{"formula": "ThGeSe", "sg": "I4/mmm", "xc": "r2SCAN", "cell volume V (Z = 4) [Å³]": 291.0}
{"formula": "ordered Zr0.5Ti0.5Pd", "sg": "P4/mmm", "xc": "PBEsol", "cell volume V [Å³]": 66.32, "number of atoms in the cell": 4, "volume per atom [Å³]": 16.58}
{"formula": "K3In2Br5", "sg": "I4/mmm", "xc": "PET-OMat-S (machine-learned potential)", "cell volume V [Å³]": 752.0, "number of formula units Z": 2}
{"formula": "magnesium carbonate (MgCO3)", "sg": "R32", "xc": "HSE06", "cell volume V (hexagonal axes) [Å³]": 145.8, "number of formula units Z": 3}
{"formula": "InNb2CS2", "sg": "R-3m", "xc": "r2SCAN", "cell volume V (hexagonal axes, Z = 3) [Å³]": 322.6}
{"formula": "anatase TiO2", "sg": "I41/amd", "xc": "r2SCAN", "cell volume V (12 atoms) [Å³]": 136.8, "volume per atom [Å³]": 11.40}
{"formula": "KLiCdSe2", "sg": "C2/m", "xc": "r2SCAN", "cell volume V [Å³]": 561.4, "number of formula units Z": 4, "volume per atom [Å³]": 28.07}
{"formula": "Cu3AsSe3S", "sg": "Cm", "xc": "r2SCAN", "cell volume V (16 atoms) [Å³]": 328.2}
{"formula": "Fe2CoNi", "sg": "P2/m", "xc": "EAM (force field)", "cell volume V [Å³]": 45.72, "number of formula units Z": 1, "volume per atom [Å³]": 11.43}
{"formula": "CaMg8Ni4", "sg": "I4/mmm", "xc": "r2SCAN", "cell volume V [Å³]": 456.0, "number of formula units Z": 2, "volume per atom [Å³]": 17.54}
{"formula": "CsLaOTe", "sg": "R3m", "xc": "r2SCAN", "cell volume V (hexagonal axes, Z = 3) [Å³]": 363.5}
{"formula": "half-Heusler ZrCoAs", "xc": "PBEsol", "cell volume V [Å³]": 192.0, "number of formula units Z": 4}
{"formula": "RuCu4Al5", "sg": "C2/m", "xc": "HISS", "cell volume V (Z = 2) [Å³]": 281.1}
{"formula": "COTe", "sg": "R3m", "xc": "PET-OMat-S+D3(BJ) (machine-learned potential)", "cell volume V (hexagonal axes) [Å³]": 236.3, "number of formula units Z": 3}
{"formula": "Bi7ScV24O72", "sg": "C2", "xc": "r2SCAN", "cell volume V [Å³]": 3137, "number of formula units Z": 2, "volume per atom [Å³]": 15.08}
{"formula": "SrIrZn2", "sg": "R-3m", "xc": "r2SCAN", "cell volume V (hexagonal axes) [Å³]": 258.7, "number of atoms in the cell": 12}
{"formula": "La4AsO2", "sg": "C2/m", "xc": "r2SCAN+rVV10", "cell volume V (Z = 12) [Å³]": 2149}
{"formula": "TlYS2", "sg": "R-3m", "xc": "r2SCAN", "cell volume V (hexagonal axes) [Å³]": 314.5, "number of atoms in the cell": 12}
{"formula": "CoRe2O8", "sg": "Cm", "xc": "r2SCAN+U", "cell volume V [Å³]": 457.4, "number of atoms in the cell": 22}
{"formula": "RuPt", "sg": "P-6m2", "xc": "AM05", "cell volume V (Z = 1) [Å³]": 28.20}
{"formula": "RbAsO3", "sg": "Pm-3m", "xc": "LDA", "cell volume V (5 atoms) [Å³]": 57.48}
{"formula": "W3CrO12", "sg": "R-3", "xc": "PET-OMAD-S (machine-learned potential)", "cell volume V (hexagonal axes) [Å³]": 603.8, "number of formula units Z": 3}
{"formula": "HfTaRu2Sb2", "sg": "I-42d", "xc": "PBE", "cell volume V (24 atoms) [Å³]": 489.4, "volume per atom [Å³]": 20.39}
{"formula": "TaZrMo2P4", "sg": "Amm2", "xc": "r2SCAN", "cell volume V [Å³]": 252.1, "number of atoms in the cell": 16}
{"formula": "ordered HfTe1.5S1.5", "sg": "Pm", "xc": "PBE+D3(BJ)", "cell volume V (8 atoms) [Å³]": 202.6}
{"formula": "CrVS3", "sg": "P-1", "xc": "r2SCAN", "cell volume V [Å³]": 172.8, "number of atoms in the cell": 10, "volume per atom [Å³]": 17.28}
{"formula": "C18H10Cl2O2Te2", "sg": "P-1", "xc": "MACE-MPA-0+D3(BJ) (machine-learned potential)", "cell volume V (Z = 1) [Å³]": 429.7}
{"formula": "InNiSb", "sg": "F-43m", "xc": "HSE06", "cell volume V (12 atoms) [Å³]": 237.8}
{"formula": "La2Mg17", "sg": "R-3m", "xc": "r2SCAN", "cell volume V (hexagonal axes) [Å³]": 1410, "number of formula units Z": 3, "volume per atom [Å³]": 24.74}
{"formula": "Ti2PtNiGe2", "sg": "R3m", "xc": "SCAN", "cell volume V (hexagonal axes) [Å³]": 285.9, "number of formula units Z": 3}
{"formula": "CaNiSn", "sg": "P4/nmm", "xc": "HISS", "cell volume V (6 atoms) [Å³]": 135.9, "volume per atom [Å³]": 22.65}
{"formula": "Y3ZrO", "sg": "Pm-3m", "xc": "r2SCAN", "cell volume V (5 atoms) [Å³]": 113.7}